Computed values

AcMgCdAl2 in P4_2/mmc, no. 131, spin-orbit: if heavy by Ziman's formula (on r2SCAN's electron-phonon coupling, with PBEsol's spin-orbit correction) -> temperature coefficient of the phonon-limited resistivity at 300 K (r2SCAN, with any spin-orbit correction) 0.367 % per K